Mg₅Ga₃ (space group Fmmm)
functional: r2SCAN
energy above the convex hull: 67 meV per atom
atomization energy per atom: 2.23 eV per atom
density of states at the Fermi energy: 0.35 per eV per atom
γ_bare: 6.48 mJ/(mol K²)
crystal density: 3.55 g/cm^3